LDA run on 3R-CuAlO₂, -2% biaxial strain in the (0001) plane finished: elastic strain energy = 9.287 meV per atom, mean in-plane normal stress in the tension-positive convention = -8.073 GPa
LDA run on graphite (C) (P6₃/mmc), -3% uniaxial strain along [11-20] finished: elastic strain energy = 26.38 meV per atom, tension-positive uniaxial stress = -33.51 GPa
Vashishta (force field) run on zincblende InP (F4̄3m), -0.75% biaxial strain in the (111) plane finished: elastic strain energy = 1.190 meV per atom, mean in-plane normal stress in the tension-positive convention = -1.016 GPa
PET-MAD-S 1.6 (machine-learned potential) run on magnesium zinc oxide (MgZn₂O₃) (I4̄m2), +3% uniaxial strain along [001] finished: elastic strain energy = 1.893 meV per atom, tension-positive uniaxial stress = 1.845 GPa
PET-OMAD-S (machine-learned potential) run on TlO₄Cl (F4̄3m), -1.5% biaxial strain in the (001) plane finished: elastic strain energy = 0.685 meV per atom, mean in-plane normal stress in the tension-positive convention = -0.414 GPa
MACE-MPA-0 (machine-learned potential) run on iron cobalt aluminum arsenide (FeCoAl₂As₂) (R3̄m), -1% biaxial strain in the (11-20) plane finished: elastic strain energy = 1.214 meV per atom, mean in-plane normal stress in the tension-positive convention = -1.326 GPa
GFN1-xTB (tight binding) run on indium aluminum phosphide (InAlP₂) (P3m1), -1.5% biaxial strain in the (0001) plane finished: elastic strain energy = 4.752 meV per atom, mean in-plane normal stress in the tension-positive convention = -2.179 GPa
PET-OMat-S (machine-learned potential) run on zinc-blende AlAs (F-43m), -1.6% biaxial strain in the (110) plane finished: elastic strain energy = 5.331 meV per atom, mean in-plane normal stress in the tension-positive convention = -2.305 GPa
r²SCAN run on β-Li₃Sb, -2.25% uniaxial strain along [111], other dimensions held finished: elastic strain energy = 3.892 meV per atom, tension-positive uniaxial stress = -2.523 GPa
GGA-PBEsol run on zirconium hafnium oxide (Zr₃HfO₈) (P4̄m2), +1% biaxial strain in the (001) plane finished: elastic strain energy = 3.627 meV per atom, mean in-plane normal stress in the tension-positive convention = 5.618 GPa
SevenNet-l3i5 (machine-learned potential) run on sodium indium oxide (NaInO₂) (R3̄m), +3.6% biaxial strain in the (0001) plane finished: elastic strain energy = 24.35 meV per atom, mean in-plane normal stress in the tension-positive convention = 7.946 GPa
PET-OMat-S+D3(BJ) (machine-learned potential) run on brucite MgH₂O₂, +2% biaxial strain in the (0001) plane finished: elastic strain energy = 3.919 meV per atom, mean in-plane normal stress in the tension-positive convention = 3.832 GPa